Simulation summary

Crystal	Symmetry	System	Method	Mean isomer shift against CaSnO3 or SnO2 [mm/s]
AuSn3	#121	119Sn Mössbauer spectrum	DFT (r2SCAN)	2.72
Ba2CaAu4Sn3	#115	119Sn Mössbauer spectrum	DFT (r2SCAN)	1.92
Ca2Pd4ZnSn3	P-4m2	119Sn Mössbauer spectrum	DFT (r2SCAN)	1.77
CaSn2S4	#62	119Sn Mössbauer spectrum	r2SCAN+rVV10	2.69